DFT results

crystal; symmetry; functional; strain at ultimate tensile strength (UTS) [%]; ideal tensile strength in the [001] direction [GPa]
PrCuAl3; I4mm; r²SCAN; 20; 14.6